DFT (PBEsol) predicts that Zn$_3$Al (P$\bar{6}$m2) has a volume of the conventional unit cell (4 atoms) of 59.57 Å³.
vdW-DF-C09 gives NiPt$_2$Zn (P4/mmm) a volume of the conventional unit cell (4 atoms) of 53.77 Å³ and a volume per atom of 13.44 Å³.
DFT (PBE) predicts that CaPtIn (Pnma) has a volume of the conventional unit cell (Z = 4) of 275.4 Å³ and a volume per atom of 22.95 Å³.
PET-OMat-S (machine-learned potential) predicts that InSn (C2/m) has a volume of the conventional unit cell of 111.7 Å³, a number of formula units Z of 2 and a volume per atom of 27.92 Å³.
r2SCAN+rVV10 gives C$_{26}$H$_{24}$Cd$_2$N$_6$O$_{14}$ (P$\bar{1}$) a volume of the conventional unit cell of 751.0 Å³ and a number of formula units Z of 1.
DFT (PBE) predicts that MgCo$_6$Ge$_3$Si$_3$ (P$\bar{6}$m2) has a volume of the conventional unit cell (13 atoms) of 162.7 Å³ and a volume per atom of 12.52 Å³.
r2SCAN+rVV10 predicts that Na2SrC (Fm-3m) has a volume of the conventional unit cell of 298.4 Å³ and a number of formula units Z of 4.
DFT (PBEsol) predicts that Ga$_6$P$_5$As (P$\bar{4}$m2) has a volume of the conventional unit cell (Z = 1) of 246.1 Å³ and a volume per atom of 20.51 Å³.
DFT (r2SCAN) gives Ni2CuSb2 (P-6m2) a volume of the conventional unit cell of 81.75 Å³ and a number of atoms in the cell of 5.
DFT (PBEsol) predicts that ScInAlN$_3$ (I4mm) has a volume of the conventional unit cell of 130.6 Å³, a number of atoms in the cell of 12 and a volume per atom of 10.88 Å³.
DFT (r2SCAN) predicts that HfFe$_4$Ni (F$\bar{4}$3m) has a volume of the conventional unit cell of 315.0 Å³ and a number of formula units Z of 4.
DFT (PBE) predicts that ZrTaGe2 (Pmmm, no. 47) has a volume of the conventional unit cell (Z = 1) of 72.56 Å³.